| Formula | Symmetry | Theory | Electronic DOS at the Fermi energy [per eV per atom] |
|---|---|---|---|
| D019 AlLa3 | - | DFT-r2SCAN | 1.15 |
| WMo2Cr | P4mm | DFT-r2SCAN | 0.46 |
| HoPt2 | Fd-3m | DFT-r2SCAN | 0.49 |
| LaScGa2 | Fm-3m | DFT-r2SCAN | 0.46 |